[r2SCAN] HfNb2Ga4 in I4/mmm: formation energy relative to the convex hull = 21 meV atom⁻¹, atomisation energy per atom = 4.81 eV atom⁻¹, DOS at the Fermi level = 0.23 per eV per atom, band-structure Sommerfeld coefficient γ_band = 3.78 mJ/(mol K²), density = 9.02 g/cm³, E_form (SOC) = -0.442 eV atom⁻¹
[r2SCAN] Ca3In4Ge2 in P-62m: formation energy relative to the convex hull = 42 meV atom⁻¹, atomisation energy per atom = 3.16 eV atom⁻¹, DOS at the Fermi level = 0.38 per eV per atom, band-structure Sommerfeld coefficient γ_band = 8.01 mJ/(mol K²), density = 5.29 g/cm³
[r2SCAN] rhombohedral Fe₆Si in R-3m, No. 166: formation energy relative to the convex hull = 3 meV atom⁻¹, atomisation energy per atom = 4.80 eV atom⁻¹, DOS at the Fermi level = 0.64 per eV per atom, band-structure Sommerfeld coefficient γ_band = 10.64 mJ/(mol K²), density = 7.50 g/cm³
[r2SCAN] orthorhombic LaCu₃ in Pnma, No. 62: formation energy relative to the convex hull = 23 meV atom⁻¹, atomisation energy per atom = 4.05 eV atom⁻¹, DOS at the Fermi level = 0.45 per eV per atom, band-structure Sommerfeld coefficient γ_band = 4.28 mJ/(mol K²), density = 7.80 g/cm³
[r2SCAN] tetragonal VB in I4₁/amd, No. 141: formation energy relative to the convex hull = 11 meV atom⁻¹, atomisation energy per atom = 6.34 eV atom⁻¹, DOS at the Fermi level = 0.32 per eV per atom, band-structure Sommerfeld coefficient γ_band = 1.52 mJ/(mol K²), density = 5.72 g/cm³; vs measured: VB (CrB type, Cmcm): density = 5.44 g/cm³ (pycnometry)
[r2SCAN] tetragonal Mg₅PdCu₄ in P4/mmm, No. 123: formation energy relative to the convex hull = 52 meV atom⁻¹, atomisation energy per atom = 3.01 eV atom⁻¹, DOS at the Fermi level = 0.31 per eV per atom, band-structure Sommerfeld coefficient γ_band = 7.2 mJ/(mol K²), density = 5.23 g/cm³
[r2SCAN] orthorhombic Ir₁₁Zn₆B₆ in Pmmm, No. 47: formation energy relative to the convex hull = 13 meV atom⁻¹, atomisation energy per atom = 5.71 eV atom⁻¹, DOS at the Fermi level = 0.18 per eV per atom, band-structure Sommerfeld coefficient γ_band = 9.9 mJ/(mol K²), density = 15.27 g/cm³, E_form (SOC) = -0.286 eV atom⁻¹
[r²SCAN+U] monoclinic Sr₃LaMn₄O₁₀ in Pm, No. 6: formation energy relative to the convex hull = 1 meV atom⁻¹, DOS at the Fermi level = 0.08 per eV per atom, band-structure Sommerfeld coefficient γ_band = 3.2 mJ/(mol K²), density = 5.60 g/cm³
[r2SCAN] tetragonal Hf₂NbPt in P4/mmm, No. 123: formation energy relative to the convex hull = 52 meV atom⁻¹, atomisation energy per atom = 6.79 eV atom⁻¹, DOS at the Fermi level = 0.78 per eV per atom, band-structure Sommerfeld coefficient γ_band = 7.32 mJ/(mol K²), density = 14.24 g/cm³, E_form (SOC) = -0.579 eV atom⁻¹
[r2SCAN] tetragonal Sr₂Ag₄Sn₃Bi in P-4m2, No. 115: formation energy relative to the convex hull = 55 meV atom⁻¹, atomisation energy per atom = 3.06 eV atom⁻¹, DOS at the Fermi level = 0.40 per eV per atom, band-structure Sommerfeld coefficient γ_band = 9.3 mJ/(mol K²), density = 7.40 g/cm³, E_form (SOC) = -0.345 eV atom⁻¹
[r2SCAN] La2Fe2In in P4/mbm: formation energy relative to the convex hull = 250 meV atom⁻¹, atomisation energy per atom = 3.97 eV atom⁻¹, DOS at the Fermi level = 0.69 per eV per atom, band-structure Sommerfeld coefficient γ_band = 8.20 mJ/(mol K²), density = 6.97 g/cm³
[r2SCAN] tetragonal CaPtIn₃ in I4mm, No. 107: formation energy relative to the convex hull = 93 meV atom⁻¹, atomisation energy per atom = 3.59 eV atom⁻¹, DOS at the Fermi level = 0.47 per eV per atom, band-structure Sommerfeld coefficient γ_band = 5.55 mJ/(mol K²), density = 7.86 g/cm³, E_form (SOC) = -0.585 eV atom⁻¹